DFT results

V7Sn (I4/mmm) was studied in MACE-MPA-0 (machine-learned potential), where its unit cell volume (16 atoms) equals 228.3 Å³ and its volume per atom equals 14.27 Å³.
Within PET-OMat-S (machine-learned potential), BaAgGaSn2 (I4mm) is found to have a unit cell volume of 273.6 Å³ and a number of atoms in the cell of 10.
Within DFT-PBEsol, TaGe (I-4m2) is found to have a unit cell volume of 69.98 Å³, a number of atoms in the cell of 4 and a volume per atom of 17.50 Å³.
Mg2SSe (P-4m2) was studied in PET-MAD-S 1.6 (machine-learned potential), where its unit cell volume equals 97.97 Å³ and its number of formula units Z equals 1.
Ti3NbAl2C2 (P3m1) was studied in DFT-r2SCAN, where its unit cell volume (8 atoms) equals 112.1 Å³.
C8H20AsLiO4 (C2/c) was studied in r²SCAN+D3(BJ) (remark: doubtful: two programs disagree under rVV10), where its unit cell volume equals 1214 Å³, its number of atoms in the cell equals 136 and its volume per atom equals 8.924 Å³.
SiGe (R-3m) was studied in MACE-MPA-0 (machine-learned potential), where its unit cell volume (hexagonal axes) equals 260.2 Å³ and its number of formula units Z equals 6.
Within DFT-HSE06, Sc6As2PSe3 (C2/m) is found to have a unit cell volume of 477.0 Å³ and a number of atoms in the cell of 24.
Within PET-MAD-S 1.6 (machine-learned potential), zinc-blende GaSb (F-43m) is found to have a unit cell volume (8 atoms) of 231.3 Å³.
Within HSE12, AgSn2 (I4/mcm) is found to have a unit cell volume (12 atoms) of 285.2 Å³.
Y2HfTi3Ir4 (C222) was studied in OFR2, where its unit cell volume (20 atoms) equals 389.7 Å³.
Li2CaSiO4 (I-42m) was studied in DFT-r2SCAN, where its unit cell volume (Z = 2) equals 163.4 Å³.
LaMoO4 (C2/c) was studied in DFT-r2SCAN, where its unit cell volume (Z = 4) equals 330.1 Å³.
Within optB88-vdW, PbSnSSe (R3m) is found to have a unit cell volume (hexagonal axes) of 344.1 Å³, a number of atoms in the cell of 12 and a volume per atom of 28.68 Å³.
In4GaSb3As2 (Cm) was studied in DFT (LDA), where its unit cell volume (20 atoms) equals 599.9 Å³.
Within r²SCAN+rVV10, ZnNiF6 (P312) is found to have a unit cell volume of 100.5 Å³ and a number of formula units Z of 1.
RbAlMo2O8 (P-3) was studied in DFT-r2SCAN, where its unit cell volume (Z = 1) equals 197.9 Å³.
Ta2NbSe4 (Pm) was studied in PET-MAD-S 1.6 (machine-learned potential), where its unit cell volume equals 304.9 Å³, its number of atoms in the cell equals 14 and its volume per atom equals 21.78 Å³.
Within DFT-r2SCAN, rhombohedral KIO3 is found to have a unit cell volume (hexagonal axes) of 267.3 Å³ and a number of atoms in the cell of 15.
Ta2Nb2Ru5Co (C2/m) was studied in PET-OMat-S (machine-learned potential), where its unit cell volume (20 atoms) equals 306.4 Å³.
Within DFT (LDA), CuTlO2 (P6_3/mmc) is found to have a unit cell volume of 117.9 Å³, a number of atoms in the cell of 8 and a volume per atom of 14.74 Å³.
BaMgSi (P6_3/mmc) was studied in DFT-r2SCAN, where its unit cell volume equals 183.4 Å³ and its number of formula units Z equals 2.
BGe2As (I-42d) was studied in DFT-HSE06, where its unit cell volume equals 284.5 Å³ and its number of atoms in the cell equals 16.
Sc5Ru4Rh (P4/mmm) was studied in PET-MAD-S 1.6 (machine-learned potential), where its unit cell volume (10 atoms) equals 163.3 Å³.
Within r²SCAN+rVV10, C7H5BrCl2O2 (P-1) is found to have a unit cell volume of 841.2 Å³, a number of formula units Z of 4 and a volume per atom of 12.37 Å³.
Within DFT-PBEsol, Sc2MgCdAl2O8 (Pm) is found to have a unit cell volume of 158.2 Å³ and a number of atoms in the cell of 14.
Within PET-MAD-S 1.6+D3(BJ) (machine-learned potential), Nb4As3P (C2) is found to have a unit cell volume of 269.7 Å³ and a number of formula units Z of 2.
Within PET-OMat-S (machine-learned potential), CuAsS (P-3m1) is found to have a unit cell volume (6 atoms) of 118.0 Å³.
MgCu2O4 (Pmna) was studied in PBEsol+U, where its unit cell volume equals 143.3 Å³ and its number of atoms in the cell equals 14.
Within DFT-PBEsol, Ga2Al2NSb3 (C2) is found to have a unit cell volume (16 atoms) of 366.3 Å³.
Nb2WMo2 (I4/mmm) was studied in DFT-PBE, where its unit cell volume equals 166.7 Å³ and its number of formula units Z equals 2.
Within DFT-r2SCAN, MgP2 (Cmce) is found to have a unit cell volume (Z = 12) of 671.9 Å³.